First-principles data

formula; symmetry; expt.; theory; remark; E_form [eV per atom]
alpha-NaAlO2; R-3m; NaAlO2 (Pna21): formation enthalpy -1133 kJ/mol (298 K); PBEsol+D3; -; -2.86
cubic Th3Co3Sb4; No. 220; -; r²SCAN; -; -0.71
triclinic V5W(PO4)6; No. 1; -; r²SCAN+U; -; -2.48
hexagonal Sc3Ru3AsP2; No. 189; -; r²SCAN; -; -1.18
orthorhombic WSiO4; No. 63; -; r²SCAN+U; -; -2.42
KH4WNS4; I-4; -; r²SCAN+rVV10; -; -0.68
Pd12AlBi3; P4/mmm; -; r²SCAN; -; -0.33
Li2Zn3Ge3O4N4; P2221; -; HSE06; -; -1.08
monoclinic TlCdSnCl5; No. 15; -; r²SCAN+rVV10; -; -1.22
hexagonal HfWSi; No. 189; -; PET-OMat-S (machine-learned potential); -; -0.54
TaNb3N4O4; Cm; -; HSE06; -; -1.85
triclinic BaCr10S16; No. 2; -; r²SCAN; -; -1.18
SrIn2SnO6; R3; -; r²SCAN; -; -2.09
tetragonal La3MnSb; No. 99; -; PBEsol; -; -0.44
trigonal IrTeBr; No. 156; -; PET-MAD-S 1.6+D3(BJ) (machine-learned potential); -; -0.38
trigonal Ti5NbC3N3; No. 156; -; optB88-vdW; doubtful: it includes the strain energy of another functional's geometry; -1.44